Measurements on SnO2 (P42/mnm) find a thermal conductivity of 30.3 W/(m K) (ceramic, 311 K, 98% SnO2, bulk density 6.62 g/cm3). Within Boltzmann equation in r2SCAN, cassiterite (SnO₂) (temperature: 300) is found to have a Tr(κL)/3 at 300 K from DFT (r2SCAN) and the Boltzmann transport equation of 46.11 W/m-K.

HfZr₂I₂Br₄ (Cm, monoclinic) was studied in r2SCAN, averaged at 300 K, where its direction-averaged hole mass equals 0.65 m_e.

Within DFT (r2SCAN), La₆YTh (P4/mmm, tetragonal) is found to have a ρ of 6.67 g cm⁻³ and a cohesion energy of 4.18 eV atom⁻¹.

ordered InGa₀.₅Al₀.₅O₃ (R3, rhombohedral) (+1.5% uniaxial strain along [0001]) was studied in DFT (PBE), where its theoretical E_gap equals 1.85 eV.

Within DFT (r2SCAN), Bi(IO3)2Cl (P3) is found to have a ΔEf of -0.54 eV atom⁻¹.

Ra₂SrI₆ (I4/mmm, tetragonal) was studied in DFT (r2SCAN), where its ε∞ equals 3.53.

Experiment gives CuReO4 (phase not stated) a density of 5.7 g/cm³. CuReO4 (I-4) was studied in DFT (r2SCAN), where its ρ equals 3.80 g cm⁻³, its energy above the lowest-energy combination of other phases equals 37 meV per atom and its cohesion energy equals 5.20 eV atom⁻¹.

RbNaBe2(BO3)2 (P-3m1) was studied in hybrid DFT (HSE06), where its ε∞ equals 2.36, its lowest zone-centre optical mode frequency equals -212 cm-1 and its maximum phonon frequency ω_max at Γ (with NAC) equals 1499 cm-1.